{"formula": "Zr₃Zn₃N", "sg": "Fd3̄m, No. 227", "xc": "r2SCAN", "unit cell volume [Å³]": 1763, "number of formula units Z": 16, "volume per atom [Å³]": 15.74}
{"formula": "Sc2Rh2TeS", "sg": "P-4m2", "xc": "PET-OMat-S (machine-learned potential)", "unit cell volume [Å³]": 116.2, "number of formula units Z": 1}
{"formula": "lead hafnate", "sg": "R3̄c, No. 167", "xc": "PBEsol", "unit cell volume (hexagonal axes) [Å³]": 413.9, "number of formula units Z": 6}
{"formula": "Li8HfO6", "sg": "R-3", "xc": "WC", "unit cell volume (hexagonal axes, 45 atoms) [Å³]": 405.6}
{"formula": "MgZnHfSnO₆", "sg": "R3, No. 146", "xc": "PET-MAD-S 1.6 (machine-learned potential)", "unit cell volume (hexagonal axes, 30 atoms) [Å³]": 340.1}
{"formula": "Zn₂SnSiAs₄", "sg": "I4̄, No. 82", "xc": "r2SCAN", "unit cell volume [Å³]": 373.1, "number of formula units Z": 2, "volume per atom [Å³]": 23.32}
{"formula": "AgMgBi", "sg": "C2/m, No. 12", "xc": "r2SCAN", "unit cell volume [Å³]": 299.8, "number of formula units Z": 4}
{"formula": "ZnFe₂F₈", "sg": "P4̄, No. 81", "xc": "r2SCAN+U", "unit cell volume (11 atoms) [Å³]": 142.9}